DFT results

1. BiO₆Y₃ in Cmc2₁: r2SCAN + spin-orbit coupling undoped Seebeck coefficient at 900 K in the density-of-states scattering model -807 uV/K
2. AgNi(SO4)2 in P-1: r2SCAN+U heat of formation -1.3 eV per atom
3. Sr2BiH in P4/nmm: r2SCAN+rVV10 shifted to the HSE06 gap calculated absorption onset relative to the band gap 0.40 eV, direct absorption onset at α = 10 μm⁻¹ 2.45 eV, direct optical absorption coefficient α at λ = 589 nm 4.5 per μm, photovoltaic efficiency limit of a 0.5 μm film from direct optical transitions 20.1 %
4. Zr2S in Pnnm: HSE06 calculated energy band gap 0.0 eV